Calculated properties

crystal; symmetry; method; mean atomic volume [Å3/atom]
Zn2ScSbO6; R3; r²SCAN; 11